Calculations on monoclinic Mg2InAl2 (space group P2/m, #10) with DFT-PBEsol yield an average distance from the In site to its 12 nearest neighbors of 3.131 Å.